Ti2V4Ga3N3 [C2/c, #15] by r2SCAN → elastic constant (C44) 136 GPa, elastic constant (C55) 136 GPa, elastic constant (C66) 109 GPa, elastic constant (C15) -0.6 GPa, elastic constant (C25) -2.2 GPa, elastic constant (C35) 1.1 GPa
Ti2IrSe6 [C2/m] by r2SCAN+rVV10 → wavelength (dip in reflectance) 660 nm, reflectance (dip in reflectance) 34 %
Ba4N2HCl [R-3m, #166] by r2SCAN+rVV10 → shear modulus 21.1 GPa, Young's modulus 53.9 GPa, Poisson ratio 0.28, density 5.02 g/cm³, hydrostatic bulk modulus 40.8 GPa, universal anisotropy index 0.62
ordered Cd0.6Mg0.4Se0.8Te0.2 [Imm2, #44] by HSE06 → calculated band gap 1.67 eV
ZrIrSn [P-62c, #190] by r2SCAN → interband ε2 (3 eV) 18, interband ε2 (5 eV) 12
amorphous Zr2Al2O7, Nb on Al's site by HSE06 (remark: this method failed its lab check; a learned potential made the glass) → standard deviation over sites of the transition level above valence band (+2/+1) 0.31 eV, standard deviation over sites of the transition level above valence band (+1/0) 0.34 eV, standard deviation over sites of the transition level above valence band (0/-1) 0.35 eV, standard deviation over sites of the transition level above valence band (+1/-1) 0.22 eV
Sr2RuGa2 [C2/m, #12] by r2SCAN (remark: metallic, and in good metals electrons carry most of the heat) → bulk over shear modulus 1.87, longitudinal sound speed 3.52 km/s, transverse sound speed 1.97 km/s, mean sound speed 2.19 km/s, Debye temperature 221 K, minimum lattice thermal conductivity 0.47 W/(m K)
ZnIn14Sn [P4/mmm, #123] by r2SCAN → reflectance (450 nm) 90 %, reflectance (550 nm) 90 %, reflectance (633 nm) 90 %, reflectance (650 nm) 90 %
Ca2Pd5Sb2 [P4/mmm, #123] by r2SCAN → states at Fermi level with spin-orbit coupling 0.34 per eV per atom
CaPtSn4 [P2_1/m, #11] by r2SCAN → states at Fermi level with spin-orbit coupling 0.38 per eV per atom
junction between AlSb0.125As0.875 and Ga0.75In0.25As, strained to GaAs (001) by HSE06 + spin-orbit coupling → electron barrier from the first layer into the second -0.297 eV, hole barrier from the first layer into the second -0.378 eV, calculated first layer's gap 1.624 eV, calculated second layer's gap 0.950 eV
elpasolite Rb2NaErF6 by r2SCAN (remark: has imaginary modes; without LO-TO splitting) → highest zone-center phonon frequency 514 cm-1
D011 NiAl3 by r2SCAN (remark: without LO-TO splitting) → highest zone-center phonon frequency 422 cm-1
SrHfP2O8 [P-3m1, #164] by BEEF-vdW → formation energy -2.90 eV/atom
Ga4N2PSb [Cm, #8] by PBEsol → bulk modulus 41 GPa
ordered Mg0.25Cd0.75S0.25Te0.75 [Pm, #6] by r2SCAN → lowest optical phonon at the zone centre (negative if imaginary) 28.88 cm⁻¹
half-Heusler TiIrAs [F-43m] by r2SCAN → distance to the next valence band 0.00 eV
NiZrSe2 [P2/m, #10] by HSE06 → calculated band gap 0.00 eV
BaNdCuO2(BO3) [P4bm, #100] by HSE06 (remark: 4f levels left out) → calculated least direct gap 3.65 eV
HfZr3Sn2C2 [P3m1] by r2SCAN → formation energy -0.87 eV/atom
Ca2LaRh9 [R-3m, #166] by r2SCAN → volume 17.5 Å³/atom
K2BaOsO4 [I-4m2, #119] by r2SCAN → energy above hull 5 meV/atom, cohesive energy 4.73 eV/atom, density 5.54 g/cm³, formation energy with spin-orbit coupling -1.826 eV/atom
PNO [Cc, #9] by LDA → volume 11.8 Å³/atom
α-Al4SiC4, hydrogen interstitial (H_i), in the growth regime where the defect forms most readily by r2SCAN with HSE06 band edges → formation energy with Fermi level in mid gap 1.24 eV
BaPdRhGe2 [F222, #22], P = 1.5 GPa by LDA → density of states within about 0.4 eV of the Fermi level 0.586 states/eV per atom
C6H8Cl2N2Ni [P2/c, #13], P = 4.5 GPa by B3LYP → calculated smallest direct gap 3.681 eV
GaCrSe3 [R3m, #160] by HSE06 → calculated least direct gap 1.91 eV
NbNiSn [P6_3/mmc, #194], neutral tin on the niobium site (Sn_Nb), 36-site supercell by r2SCAN+rVV10 → density of states within about 0.4 eV of the Fermi level 0.675 states/eV per atom
VCo2Cu [Fm-3m, #225] by r2SCAN → electrons per atom (filled shells, V 3d) 4.0, band centre from the Fermi level (filled shells, V 3d) -2.17 eV, electrons per atom (filled shells, Co 3d) 7.8, band centre from the Fermi level (filled shells, Co 3d) -2.44 eV, electrons per atom (filled shells, Cu 3d) 9.7, band centre from the Fermi level (filled shells, Cu 3d) -3.23 eV
VTaSi [P4/nmm] by TM → density of states within about 0.2 eV of the Fermi level 0.739 states/eV per atom
IrPdCoNiSi2 [Pmm2] by PBEsol+SOC (remark: doubtful: it includes the strain energy of another functional's geometry) → energy of mixing from IrPdNi2Si2 and IrPdCo2Si2 in the P4mm structure -0.266 meV/atom
C12H16CoN6O2S2 [P-1, #2] by r2SCAN+rVV10 shifted to the HSE06 gap → refractive index at 589 nm (at 36° from a) 1.70, refractive index at 589 nm (at 33° from b) 1.81, refractive index at 589 nm (at 27° from c) 1.93